First-principles data

At the PBEsol+D3(BJ) level, monoclinic AsGa<sub>2</sub>In<sub>2</sub>NPSb (Pm, No. 6) (remark: doubtful: it includes the strain energy of another functional's geometry) shows an E<sub>mix</sub> (ref. In<sub>2</sub>Ga<sub>2</sub>PSbAs<sub>2</sub> and In<sub>2</sub>Ga<sub>2</sub>PSbN<sub>2</sub>, both Pm) of 43.73 meV atom⁻¹.